Simulation summary

At the DFT (r2SCAN) level, Au5Al2Sn2 in P-1 shows a nearest-neighbour Au–Al distance of 2.56 Å and a nearest-neighbour Au–Sn distance of 2.83 Å. At the DFT (r2SCAN) level, CaAu4Sb2 in Pnma, No. 62 shows a volume per atom of 22 Å^3/atom. At the PBEsol+DMFT level, CuAg2N in C2/m, No. 12 (keeping the CuAg2O lattice) shows a long-time d-shell moment in the paramagnet (maximum over sites) of 0.012 μ_B, a maximum instantaneous local moment of a d shell of 0.543 μ_B and a quasiparticle mass enhancement factor m*/m_b of 1.015. At the r²SCAN+rVV10 with dielectric-dependent hybrid r²SCAN band edges level, cubic CuBr(100)/zinc-blende BeTe(100), lattice match 2 (remark: not checked against measurements) shows a valence band offset of CuBr with respect to BeTe of -0.27 eV and a conduction band offset of CuBr with respect to BeTe of -0.32 eV.